First-principles data

formula  symmetry  case  theory  remark  result
Mg2In6Bi  C2/m  -  r2SCAN  -  bandwidth of hyperbolic dispersion 0.00 eV; average imaginary part of the interband relative permittivity (800–2500 nm) 93
C17H16ClN2O2P  P-1  -  r²SCAN+rVV10  -  ΔHf -0.19 eV per atom
Cl6CrCsFe  C2  -  r²SCAN+U+rVV10  -  theoretical electronic band gap 2.01 eV
F-43m ZnTe(100) on Pm-3m BaSnO3(100), fit 3  -  -  r²SCAN+rVV10  -  ideal work of separation 1.11 J m-2; shortest interatomic distance across the interface 2.07 Å; interface dipole 0.659 eV
CePt2GaSi  P4/nmm  -  r2SCAN  -  theoretical electronic band gap 0.00 eV
amorphous Nb63Ta37 oxide  -  -  r²SCAN+rVV10  a learned potential made the glass  mean Born charge of Nb 6.17 e; mean Born charge of O -2.49 e; mean Born charge of Ta 6.34 e
ordered Ta0.5Nb1.5NiSi2  Cm  -  PBEsol  -  atomic volume 13.9 Å³/atom
C9H12N2O  P21  -  HSE06  -  theoretical min. direct gap 3.80 eV; theoretical band gap in the presence of spin-orbit coupling 3.80 eV
AlMg4Y5  P4/mmm  -  r2SCAN  -  g(EF) 0.69 per eV per atom
La2Y2PtCu3  Pmm2  -  HSE06  -  ΔHf -0.50 eV per atom
La3GeN  P4/mbm  -  r²SCAN+rVV10  -  unscreened intraband plasma energy 3.11 eV; minimum Drude plasma frequency over polarization directions 2.93 eV; lowest plasmon excitation energy 11.24 eV; solar absorptivity of the opaque material 53 %; luminous transmittance T_lum for a 10 nm thin film 30 %; bandwidth of hyperbolic dispersion 0.00 eV
S2Sc5  C2/c  -  HSE12s  -  DOS near EF (about ±0.4 eV) 0.662 states/eV per atom
InLa3Mg3Pd2(10-10) surface  P-62m  film thickness 6.5 Å  r²SCAN+SOC  -  DOS near EF (about ±0.2 eV) 0.776 states/eV per atom
Mg2SnSiN4  Aem2  -  HSE06  -  density ρ 4.293 g/cm^3; mean nearest-neighbour (NN) spacing 1.857 Å; lattice parameter along the a axis 6.665 Å; b 6.630 Å; lattice parameter c 8.803 Å
AsIrKO6  P312  -  r2SCAN  -  mean combined spin moment of each Ir atom and the polarization it induces 2.9 μB
C15b Cu4MgSn  -  -  r2SCAN  -  G 65 GPa; Young modulus 163 GPa